Computed values

DFT (LDA) predicts that AuScNI (R3m, #160) has a unit cell volume (hexagonal axes, 12 atoms) of 216.1 Å³ and a volume per atom of 18.01 Å³. DFT-r2SCAN predicts that La2Pt4B (P21/m) has a volume of the unit cell (14 atoms) of 284.1 Å³. PET-OMat-S (machine-learned potential) gives Zr2CoPtSi2 (C2/m) a unit cell volume (12 atoms) of 188.9 Å³. DFT-PBEsol predicts that BaGa2SnSe6 (P1, #1) has a unit cell volume (Z = 2) of 544.8 Å³ and a volume per atom of 27.24 Å³. DFT-PBEsol predicts that LiCuP (P4/nmm, #129) has a conventional cell volume (Z = 2) of 81.78 Å³. DFT-HSE06 predicts that CsGaOF2 (Pbcm) has a volume of the unit cell of 410.6 Å³ and a number of formula units Z of 4. MS1 gives MgIrRhAl (F-43m) a volume of the conventional unit cell of 220.6 Å³ and a number of atoms in the cell of 16. PET-OMat-S (machine-learned potential) predicts that Ni3Cu3Sn2 (R-3m, #166) has a unit cell volume (hexagonal axes, 24 atoms) of 328.0 Å³. DFT-r2SCAN gives MgTiNi14 (P4/mmm, #123) a unit-cell volume of 176.8 Å³ and a number of formula units Z of 1. r2SCAN+rVV10 predicts that Ti3SnO8 (Cmmm, #65) has a unit cell volume (Z = 2) of 258.2 Å³. DFT-PBEsol predicts that BaTa4S6 (P4/mmm, #123) has a unit cell volume of 211.4 Å³ and a number of formula units Z of 1. optPBE-vdW predicts that Pb2ClF5 (I4mm, #107) has a volume of the conventional unit cell (16 atoms) of 404.1 Å³ and a volume per atom of 25.25 Å³. r2SCAN+rVV10 predicts that Y5C2Te3 (P63/mmc, #194) has a cell volume (20 atoms) of 470.6 Å³. DFT-r2SCAN predicts that AlScN2 (C2/m, #12) has a unit cell volume of 238.6 Å³ and a number of formula units Z of 6. r2SCAN+U+rVV10 predicts that CsLi2Cu2Br6 (C2/m) has a cell volume V (22 atoms) of 565.2 Å³. BEEF-vdW predicts that CdTiBr6 (R-3, #148) has a cell volume V (hexagonal axes) of 727.6 Å³ and a number of atoms in the cell of 24. DFT-r2SCAN gives Li2TaNbO6 (R3, #146) a unit-cell volume (hexagonal axes) of 316.2 Å³ and a number of formula units Z of 3. DFT-r2SCAN gives IrIn2 (I4/mcm, #140) a unit cell volume of 240.9 Å³ and a number of atoms in the cell of 12. DFT-HSE06 predicts that Sn5Ge4Si3 (Cm) has a cell volume of 644.7 Å³, a number of formula units Z of 2 and a volume per atom of 26.86 Å³. DFT-r2SCAN predicts that Ba5Nb2O9 (I4/mmm) has a conventional cell volume of 537.9 Å³, a number of atoms in the cell of 32 and a volume per atom of 16.81 Å³. DFT-PBEsol predicts that Zn7S5Se2 (I-4m2) has a conventional cell volume (Z = 2) of 561.3 Å³ and a volume per atom of 20.05 Å³. DFT-r2SCAN predicts that stannite Cu2BeSnS4 has a unit-cell volume (16 atoms) of 293.1 Å³. DFT-PBE predicts that AlSi2TaO8 (I-4m2, #119) has a conventional cell volume of 241.1 Å³, a number of atoms in the cell of 24 and a volume per atom of 10.05 Å³. optB88-vdW gives Li2Au3F6 (C2/m) (remark: doubtful: it relaxed to a cell whose proportions differ from the given one's by over 8%) a volume of the unit cell of 286.9 Å³ and a number of formula units Z of 2.